Simulation summary

According to HSE, Cs2PuCl6 [P-3m1] has a volume of the unit cell of 309.8 Å³ and a number of atoms in the cell of 9.
At the rVV10 level, NbMo3Se2Te6 [P3m1] shows a volume of the unit cell (12 atoms) of 307.4 Å³.
According to HSE, Ti2RhPtSi2 [P-6m2] has a volume of the unit cell of 84.83 Å³ and a number of formula units Z of 1.
At the r²SCAN level, halite (NaCl) shows a volume of the unit cell (Z = 4) of 174.3 Å³ and a volume per atom of 21.79 Å³.